DFT results

r2SCAN+rVV10 predicts that Tl2Sc2PaS6 (C2/m) has a spontaneous magnetization of 0.041 T.

HSE06 predicts that ordered Cs1.5Rb0.5TlInTe2 (Pm) has a calculated band gap of 1.61 eV.

PBEsol gives In2AlSb3 (Cm) a heat of formation of -0.07 eV/atom.

HSE06+SOC gives hole carriers in Li8Pb3 (R-3m) a Seebeck coefficient (1e+18 cm⁻³ doping, 900 K) of 5 μV/K, a Seebeck coefficient (1e+19 cm⁻³ doping, 900 K) of 5 μV/K and a Seebeck coefficient (1e+20 cm⁻³ doping, 900 K) of 5 μV/K.